{"compound": "Ti2GeN", "space_group": "No. 166", "method": "PBEsol+DMFT", "γ [mJ/(mol K²)]": 6.572}